Calculated properties

According to r²SCAN+rVV10, ZnVF7 [Imma] has a volume of the unit cell (Z = 4) of 484.9 Å³.

According to DFT (LDA), SiGe7 [P-43m] has a volume of the unit cell of 172.0 Å³ and a number of atoms in the cell of 8.

At the DFT-PBEsol level, Ba2HfO4 [I4/mmm] shows a volume of the unit cell of 228.0 Å³ and a number of formula units Z of 2.

According to r²SCAN+U, Mn15Si17O48 [P1] has a volume of the unit cell (80 atoms) of 928.0 Å³ and a volume per atom of 11.60 Å³.

According to PBE+D3(BJ), germanium diselenide [P-3m1] has a volume of the unit cell of 66.75 Å³ and a number of atoms in the cell of 3.

At the DFT-r2SCAN level, La2C3 [I-43d] shows a volume of the unit cell of 689.6 Å³ and a number of atoms in the cell of 40.

At the DFT-r2SCAN level, SrYO2 [P2_1/m] shows a volume of the unit cell (Z = 20) of 1475 Å³.

According to DFT (LDA), Rb2Au6SiGe [R3m] has a volume of the unit cell (hexagonal axes) of 679.6 Å³ and a number of atoms in the cell of 30.